Computed values

At the HSE06 level, HgAl₂Ga₂Sb₄Te (Pm, monoclinic) shows a V/N of 30.2 Å³/atom. At the r2SCAN+U level, Na₄CoPd₃O₈ (C2/m, monoclinic) shows an energy above the convex hull of 88 meV atom⁻¹ and a density of 5.42 g/cc. According to r2SCAN+U, Cu₂AsO₄ (P1̄, triclinic) has a ΔE_f of -1.07 eV/atom. According to r2SCAN, Mg₃Al₁₁ (Immm, orthorhombic) has a lightness (L*) of 94, a redness (a*) of 0.00, a b* coordinate in CIELAB colour space of -1 and a C* of 1.